DFT results

We ran DFT-r2SCAN on trigonal MnNa2TeO6 in P-31c, no. 163 and found that its crystallographic density D_x is 4.54 g/cm^3, its formation energy with respect to competing phases is -64 meV atom⁻¹ and its cohesive energy per atom is 4.23 eV atom⁻¹.